chalcopyrite GaAlAs2, T/K = 600 by r2SCAN meta-GGA → phonon thermal conductivity (κph) 18 W m⁻¹ K⁻¹, isotopically pure lattice thermal conductivity 18 W m⁻¹ K⁻¹, κ_lat (grain size 100 nm) 7.2 W m⁻¹ K⁻¹, lattice heat diffusivity 10 mm²/s, isochoric volumetric heat capacity 1.77 MJ/(m³ K), heat-capacity-weighted relative anharmonic linewidth (% of phonon frequency) 0.94
Sn2S3Te [P-3m1], under biaxial strain of +1% in the (0001) plane, other dimensions fixed by r²SCAN+D3(BJ) → average nearest-neighbour interatomic distance 2.656 Å, shortest S–X distance (X in the first shell) 2.613 Å, largest S–ligand distance in the first coordination shell 2.613 Å
Fe8Co2Ni [C2/m] by r2SCAN meta-GGA → PDOS(EF) of iron 3d orbitals per eV per atom of Fe 0.36, PDOS(EF) of cobalt 3d orbitals per eV per atom of Co 0.27, PDOS(EF) of nickel 3d orbitals per eV per atom of Ni 0.80
orthorhombic Mn2B [Fddd], (111) surface, ending in Mn over 2 Mn by r2SCAN meta-GGA → atom-projected moment m of the Mn atoms closest to the surface 3.73 μ_B
Mg2Pd6Au [P42/mnm] by r2SCAN meta-GGA → L* 81, a* 2, b* (CIELAB color) 3, chroma (C*ab) 3
MnTiSe3 [C2/m] by HSE06 hybrid DFT → calculated band-gap energy 0.58 eV
Ag2GeTe3 [Imm2] by r²SCAN+rVV10 → avg. Bader vol. (Ag) 24.9 Å^3, avg. Bader vol. (Ge) 21.8 Å^3, avg. Bader vol. (Te) 37.7 Å^3
Pd4Ag3Au2 [C2/m] by r2SCAN meta-GGA → formation energy -0.09 eV atom⁻¹
AgCuGa2Te2Se2 [C2], hole carriers by HSE06 + spin-orbit coupling → maximum power factor per unit relaxation time (PF/τ) at 300 K 7.4 ×10¹⁰ W/(m K² s), maximum power factor per unit relaxation time (PF/τ) at 600 K 27 ×10¹⁰ W/(m K² s), maximum power factor per unit relaxation time (PF/τ) at 900 K 47 ×10¹⁰ W/(m K² s)
Ca2MgPt2Al3 [Cm] by r2SCAN meta-GGA → resistivity–mean free path product along the worst axis 28.2 ×10⁻¹⁶ Ω m²
AlB4N5 [I-4m2], -2.25% isotropic strain within the (001) plane by TPSS → strain energy 16.25 meV atom⁻¹, ⟨σ∥⟩ (tension positive) -17.45 GPa
dicalcium plumbide (Ca2Pb) [Pnma], Ca monovacancy, growth environment most conducive to this defect, lattice site 4c (0.16, 0.25, 0.57) by r²SCAN with HSE06 band edges (remark: further charges may be stable) → energy of formation for net charge -2 with the electron chemical potential at the VBM 1.04 eV